CaCr(PO4)2 in C2/m, (100) surface, ending in O over O, from the bulk band edges by r²SCAN → surface electron affinity 7.4 eV
Na3(HSO4)(SO4) in P21/c, (010) surface, ending in half a plane of Na over O, from the bulk band edges by r²SCAN → surface electron affinity -0.7 eV
SrCO₃(110) in Ama2, no. 40, 10.7 Å film by HSE → surface electron affinity 1.1 eV
ordered Sc₀.₅Ga₀.₅N(010) in Cm, no. 8, 5.1 Å film by r²SCAN → surface electron affinity 2.7 eV
BeSnSb₂(110) in I4̄2d, no. 122, 14.9 Å film by r²SCAN → surface electron affinity 4.6 eV
Y₃VO₅(OH)₃(121̄) in P2₁/m, no. 11, outermost layer H (out of O₃H₂), subsurface OH, O₃H (out of O₃H₂) and VO, from the bulk band edges by r2SCAN+U → surface electron affinity 2.0 eV
LiSn3BiTe5 in R3m, (11-20) surface, 6.6 Å film by N12 → surface electron affinity 3.9 eV
corundum-type Ga₂O₃(0001), 6.7 Å film by HSE06@PBE → surface electron affinity 3.5 eV; vs measured: Ga2O3 (C2/m): surface electron affinity 4 eV